First-principles data

Crystal	Symmetry	Functional	Tc using a Morel–Anderson pseudopotential μ* of 0.10 [K]	Tc using a Morel–Anderson pseudopotential μ* of 0.16 [K]
CrB-type HfAl	-	r2SCAN	0.88	0.17
CaNi2P2	No. 139	r2SCAN	0.00	0.00
V-phase Sc2AlSi2	-	r2SCAN	0.00	0.00
Mg2ZrN2	P-3m1	r2SCAN	0.49	0.00
B2 LaMg	-	r2SCAN	2.5	1.1
NbNiAs	No. 62	r2SCAN	0.00	0.00
Ta2AlC MAX phase	P63/mmc	r2SCAN	0.16	0.00
HfZnGaAl	No. 47	PBEsol + spin-orbit coupling	0.00	0.00
HfRh3Zn2	No. 164	PBEsol + spin-orbit coupling	0.00	0.00
La6Mg23P	No. 225	r2SCAN	1.4	0.40
Zr2Ni21B6	Fm-3m	r2SCAN	0.00	0.00
LuRhAl	No. 62	r2SCAN	1.3	0.37